Computed values

Boltzmann equation in PET-MAD, on a structure that the potential relaxed and DFT didn't run on orthorhombic Be2TiO4 (space group Cmmm, orthorhombic), temperature: 300, grain: 20 finished: share of the lattice thermal conductivity that is tunnelling between modes at 300 K by the Boltzmann equation in a learned potential = 3.73 %, share of the heat-carrying phonons' scattering that is by four-phonon collisions at 300 K by the Boltzmann equation in a learned potential = 8.3 %, free path beyond which half of the heat is carried at 300 K by the Boltzmann equation in a learned potential = 24.4 nm, lattice thermal conductivity along a at 300 K by the Boltzmann equation in a learned potential = 10.75 W/(m K), lattice thermal conductivity along b at 300 K by the Boltzmann equation in a learned potential = 14.13 W/(m K), lattice thermal conductivity along c at 300 K by the Boltzmann equation in a learned potential = 32.49 W/(m K)
Boltzmann equation in PET-MAD, on a structure that the potential relaxed and DFT didn't run on orthorhombic AlOF (space group Pnma, orthorhombic), temperature: 300 finished: share of the lattice thermal conductivity that is tunnelling between modes at 300 K by the Boltzmann equation in a learned potential = 13.92 %, share of the heat-carrying phonons' scattering that is by four-phonon collisions at 300 K by the Boltzmann equation in a learned potential = 10.9 %, free path beyond which half of the heat is carried at 300 K by the Boltzmann equation in a learned potential = 15.1 nm, lattice thermal conductivity along a at 300 K by the Boltzmann equation in a learned potential = 6.84 W/(m K), lattice thermal conductivity along b at 300 K by the Boltzmann equation in a learned potential = 5.00 W/(m K), lattice thermal conductivity along c at 300 K by the Boltzmann equation in a learned potential = 6.89 W/(m K)
Boltzmann equation in PET-MAD, on a structure that the potential relaxed and DFT didn't run on tetragonal Mg2HgZnS4 (space group I-42m, tetragonal), temperature: 300 finished: share of the lattice thermal conductivity that is tunnelling between modes at 300 K by the Boltzmann equation in a learned potential = 3.43 %, share of the heat-carrying phonons' scattering that is by four-phonon collisions at 300 K by the Boltzmann equation in a learned potential = 18.9 %, free path beyond which half of the heat is carried at 300 K by the Boltzmann equation in a learned potential = 41.3 nm, lattice thermal conductivity along a at 300 K by the Boltzmann equation in a learned potential = 4.65 W/(m K), lattice thermal conductivity along b at 300 K by the Boltzmann equation in a learned potential = 4.65 W/(m K), lattice thermal conductivity along c at 300 K by the Boltzmann equation in a learned potential = 3.05 W/(m K)
Boltzmann equation in PET-MAD, on a structure that the potential relaxed and DFT didn't run on tetragonal HgGa2SnP4 (space group I-42m, tetragonal), temperature: 300, grain: 50 finished: share of the lattice thermal conductivity that is tunnelling between modes at 300 K by the Boltzmann equation in a learned potential = 0.57 %, share of the heat-carrying phonons' scattering that is by four-phonon collisions at 300 K by the Boltzmann equation in a learned potential = 15.9 %, free path beyond which half of the heat is carried at 300 K by the Boltzmann equation in a learned potential = 115.5 nm, lattice thermal conductivity along a at 300 K by the Boltzmann equation in a learned potential = 10.94 W/(m K), lattice thermal conductivity along b at 300 K by the Boltzmann equation in a learned potential = 10.94 W/(m K), lattice thermal conductivity along c at 300 K by the Boltzmann equation in a learned potential = 8.21 W/(m K)